Computed values

At the DFT-r2SCAN level, tetragonal Ti$_{8}$CN$_{4}$ in P$\bar{4}$m2, no. 115 shows a unit cell volume of 152.0 Å³ and a number of formula units Z of 1.